Computed values

Formula	Space group	Theory	Refractive index	Birefringence	observed
orthorhombic AlKO2	No. 61	r2SCAN, of the electrons alone, at long wavelengths	1.609	0.000	refractive index 1.603 (at 589 nm)
rhombohedral ZrNa2TeO6	No. 148	r2SCAN, of the electrons alone, at long wavelengths	1.946	0.005	-